First-principles data

crystal, symmetry, case, theory, remark, result
tetragonal Au2CuPd, #123, -, r²SCAN, -, ρλ product along the least favorable axis 10.8 ×10⁻¹⁶ Ω m²
4H-silicon carbide, -, N_i-As_Si complex, HSE06, -, net spin moment at charge +2 0 μ_B; net spin moment at charge +1 1 μ_B; net spin moment at charge 0 0 μ_B
rhombohedral RuPu3Ca4N8, #166, -, r²SCAN, -, magnetization M 0.62 μ_B/atom
rhombohedral GeSb6Te10, #166, -, r²SCAN+rVV10, -, average atomic basin volume of germanium from Bader analysis 20.3 Å³; average atomic basin volume of antimony from Bader analysis 25.7 Å³; average atomic basin volume of tellurium from Bader analysis 37.0 Å³
Ba2YGaTe5, Cmc21, "(100) surface, ending in half a plane of Ba2YGaTe5 over Ba2YGaTe5, from the bulk band edges", r²SCAN+rVV10, -, E_vac − E_CBM 3.96 eV
rhombohedral GaAgPt2Sc4, #166, -, r²SCAN, -, elastic modulus c11 182 GPa; elastic modulus c12 92.1 GPa; elastic modulus c13 82.5 GPa; elastic modulus c33 188 GPa; elastic modulus c44 39.8 GPa; elastic modulus c14 -12.1 GPa
1L α-In2Se3 (octahedral In down) supported on Sb(0001), -, -, r²SCAN+rVV10, -, unrelaxed separation energy per unit area 0.306 J/m2; height of the monolayer above the substrate surface 3.32 Å; work function Φ of the contact 4.08 eV; VL shift on addition of the two-dimensional layer -0.297 eV
CdMn2Cl6, P-31m, -, HSE06, -, max. abs. magnetic moment per Mn atom (within atomic spheres) 4.51 μ_B
monoclinic gallium sesquisulfide, #9, "S_Ga center, 4a site (0, 0.07, 0), most favorable growth conditions for the defect", r²SCAN with HSE06 band edges, further charges may be stable, formation energy E_f of the defect with charge +3 for a Fermi level at the top of the valence band 1.60 eV; formation energy E_f of the defect with charge +2 for a Fermi level at the top of the valence band 1.55 eV; formation energy E_f of the defect with charge 0 for a Fermi level at the top of the valence band 1.99 eV; formation energy E_f of the defect with charge -1 for a Fermi level at the top of the valence band 2.99 eV; formation energy E_f of the defect with charge -2 for a Fermi level at the top of the valence band 5.14 eV; formation energy E_f of the defect with charge -3 for a Fermi level at the top of the valence band 7.15 eV
Cs2La2CeO6, C2/m, -, r²SCAN shifted to the HSE06 gap, -, n∞ 1.83; high-frequency relative permittivity 3.34; n at 589 nm 1.86; Δn(λ → ∞) 0.117; birefringence (λ = 589 nm) 0.128; Abbe value 33
monoclinic Al2InAs2Sb, #6, -, HSE06, without LO-TO splitting, maximum zone-center phonon frequency (no LO-TO splitting) 356 1/cm
zirconium aluminum oxide glass (Al/(Zr+Al) = 0.39), -, -, r²SCAN+rVV10, a learned potential made the glass; this method failed its lab check; its conductivities tend to be low, Allen-Feldman thermal conductivity at 100 K 0.475 W/m-K; Allen-Feldman thermal conductivity at 150 K 0.708 W/m-K; Allen-Feldman thermal conductivity at 200 K 0.880 W/m-K; Allen-Feldman thermal conductivity at 250 K 1.00 W/m-K; Allen-Feldman thermal conductivity at 400 K 1.20 W/m-K; Allen-Feldman thermal conductivity at 500 K 1.27 W/m-K